Ca2 Rh1 (space group No. 12) by r²SCAN => elastic constant (C11) 42.3 GPa, elastic constant (C12) 31.9 GPa, elastic constant (C13) 26.7 GPa, elastic constant (C22) 68.9 GPa, elastic constant (C23) 34.6 GPa, elastic constant (C33) 54.5 GPa
Li2Y2Ge3 (space group Cmcm) by r²SCAN => reflectance (450 nm) 47 %, reflectance (550 nm) 47 %, reflectance (633 nm) 47 %, reflectance (650 nm) 46 %